Task: estimate the vdW-DF2 result for CoTiO3 (R-3) (remark: in its own antiferromagnetic order).
Answer: total spin moment per formula unit 0.00 μB

Q: What does r²SCAN give for BaAl₃Sn (I4mm)?
A: The net magnetic moment is 0.00 μB per formula unit.

Task: estimate the HSE result for GaAl₃P₄ (P4̄3m).
Answer: magnetic moment 0.00 μB per formula unit

Q: What does rVV10 give for RhO₂F₆ (P1̄) (remark: another spin order may be lower)?
A: The magnetic moment is 1.00 μB per formula unit.

Q: What does r²SCAN give for KPt₂ScS₆ (C2/m)?
A: The magnetic moment per formula unit is 0.00 μB.

Q: What does r2SCAN+rVV10 give for TlIrTeCl₂ (Pnma)?
A: The total spin moment per formula unit is 0.00 μB.

Task: estimate the r2SCANh result for β-KSiH₃.
Answer: magnetic moment per formula unit 0.00 μB

Task: estimate the LDA+SOC result for MoGaOF₂ (P4/mmm) (remark: doubtful).
Answer: total spin moment 0.00 μB per formula unit

Q: What does r²SCAN give for BaPb₂F₆ (P3)?
A: The net magnetic moment is 0.00 μB per formula unit.

Q: What does vdW-DF-cx give for WAsS (R3̄m)?
A: The total magnetic moment is 0.00 μB per formula unit.

Task: estimate the GGA-PBEsol result for B2 FeRh (Pm3̄m).
Answer: total spin moment 4.21 μB/formula unit

Q: What does r²SCAN give for RaCd₂As₂ (I4/mmm)?
A: The net moment per formula unit is 0.00 μB.

Q: What does r²SCAN give for Ca₇Re₈O₃₂ (P4̄)?
A: The magnetic moment per formula unit is 0.00 μB.

Q: What does GGA-PBEsol give for Sc₃HfN₄ (Pm3̄m)?
A: The total spin moment is 0.00 μB/formula unit.

Q: What does r²SCAN give for GaThTaO6 (Cm)?
A: The magnetic moment per formula unit is 0.00 μB.

Q: What does r2SCAN+U give for MnVO₄ (Cm)?
A: The total magnetic moment is 0.00 μB/formula unit.

Task: estimate the GGA-PBEsol result for Ag₆NiRh₂Au₃ (Cmmm) (remark: another spin order may be lower).
Answer: magnetic moment 1.03 μB/formula unit

Task: estimate the r²SCAN result for Li₇AsO₂ (Fd3̄m).
Answer: net magnetic moment 0.00 μB per formula unit

Task: estimate the r²SCAN result for Mn₃Ni₂PtAs₃ (I4̄m2).
Answer: total spin moment 12.12 μB/formula unit

Task: estimate the HSE result for BaCaCo₂O₅ (P4/mmm) (remark: another spin order may be lower).
Answer: magnetic moment 6.89 μB per formula unit

Task: estimate the LDA result for Mg5TiAl2 (C222).
Answer: magnetic moment 0.38 μB per formula unit

Task: estimate the r²SCAN result for Ca₄Zn₃Si (Pmm2).
Answer: net moment per formula unit 0.00 μB

Task: estimate the r²SCAN result for MgCu2-type ZrV₂ (remark: the magnetic order is undecided).
Answer: magnetic moment per formula unit 0.00 μB

Q: What does r2SCAN+rVV10 give for NaIO3·H2O (P1)?
A: The total magnetic moment is 0.00 μB per formula unit.

Q: What does r²SCAN give for mazorite (Ba₃(PO₄)₂)?
A: The total magnetic moment is 0.00 μB per formula unit.

Q: What does HSE give for GeO₂ (I4/m)?
A: The magnetic moment is 0.00 μB per formula unit.

Task: estimate the r2SCAN+rVV10 result for GaAl3Te6 (P1).
Answer: magnetic moment 0.00 μB/formula unit

Task: estimate the r2SCAN+rVV10 result for GeSiSe₄ (Pc).
Answer: total spin moment 0.00 μB per formula unit

Q: What does rev-vdW-DF2 give for YBiTe₃ (P3m1)?
A: The magnetic moment is 0.00 μB/formula unit.

Task: estimate the r2SCAN+rVV10 result for SnF₄ (I4₁/a).
Answer: net moment 0.00 μB/formula unit

Task: estimate the r²SCAN result for Zr3Fe20B6 (Fm-3m).
Answer: magnetic moment 45.15 μB/formula unit

Q: What does MGGAC give for BaFeCuGa₅ (C2/m) (remark: another spin order may be lower)?
A: The magnetic moment is 1.96 μB per formula unit.